| Compound | Symmetry | System | Method | Lowest optical phonon frequency at Γ (imaginary shown as negative) [cm^-1] |
|---|---|---|---|---|
| In₂Ga₅P₇ | No. 160 | - | PET-OMat-S+D3(BJ) (machine-learned potential) | 36.24 |
| Li6YLuAs4 | C2/m | +3% biaxial strain in the (100) plane | HSE | 77.62 |